[r2SCAN+rVV10] thortveitite-type indium digermanate [C2/m], beryllium dopant on an indium site, 1 in 6: substitution energy = 1.52 eV
[HSE06] MgCdSe2 [Pna2_1]: calculated least direct gap = 2.58 eV, calculated band gap with spin-orbit coupling = 2.45 eV, density = 4.43 g/cm³, energy above competing phases = 2 meV/atom
[r2SCAN] HfZrTi2P2 [I4mm]: formation energy = -1.24 eV/atom
[r2SCAN+rVV10 with HSE06 band edges] BaBi2O4 [C2/m], bismuth self-interstitial, in the growth that favours it most (remark: further charges may be stable): formation energy with Fermi level at valence band top (charge +3) = -3.25 eV, formation energy with Fermi level at valence band top (charge +2) = -0.67 eV, formation energy with Fermi level at valence band top (charge +1) = 1.11 eV
[PBE0] silver tetrathioarsenate [Pmn2_1]: calculated band gap = 2.31 eV
[r2SCAN] GaAl2BAs4 [P3m1] (remark: without LO-TO splitting): highest zone-center phonon = 624 cm-1
[r2SCAN] In2Ga2As3Sb [P3m1], -0.8% uniaxial strain along [1-100]: lowest optical phonon at the zone centre (negative if imaginary) = 30.44 cm⁻¹
[r2SCAN] NaTlO2 [R-3m]: formation energy = -1.22 eV/atom